Compound	Symmetry	Method	Remark	Total magnetic moment [μB per formula unit]
CaY₂HfSe₆	R3̄m	r²SCAN	-	0.00
CaYGeBr	P3m1	r²SCAN	-	0.00
NbRhPd2	P4/mmm	r²SCAN	-	0.00
Th3Os2Ir2Si4	Immm	r²SCAN	-	0.00
ZnCoF4	Cmmm	mBJ	another spin order may be lower	3.0
BaSrIrO4	I4mm	r²SCAN	-	0.99
Ir3Fe	Cmcm	N12	-	0.00
MgNbN₂	I4₁/amd	r²SCAN	-	0.00